| Crystal | Symmetry | Theory | Result |
|---|---|---|---|
| Pb4Zn2N2AsP | Pm | PBEsol | volume of the conventional unit cell (10 atoms) 218.1 Å³ |
| In3TiAl2Sb6 | Pmm2 | PBEsol | volume of the conventional unit cell 384.5 Å³; number of formula units Z 1; volume per atom 32.04 Å³ |
| sodium chromium selenide NaCrSe2 | P-3m1, #164 | r2SCAN | volume of the conventional unit cell (Z = 1) 83.20 Å³ |
| Ti3Mo5 intermetallic | Pbam, #55 | PBEsol | volume of the conventional unit cell (Z = 2) 247.0 Å³ |
| Sc6PtS2 | P-62m | HSEsol | volume of the conventional unit cell (9 atoms) 166.8 Å³ |
| europium gallium selenide EuGa2Se4 | Fddd, #70 | PBEsol | volume of the conventional unit cell 5649 Å³; number of atoms in the cell 224 |
| yttrium zirconium nitride Y2Zr2N3 | C2/m, #12 | PBEsol | volume of the conventional unit cell 211.4 Å³; number of atoms in the cell 14 |
| Sn3Ge4Si3 | Cm | PBE | volume of the conventional unit cell 523.9 Å³; number of formula units Z 2; volume per atom 26.19 Å³ |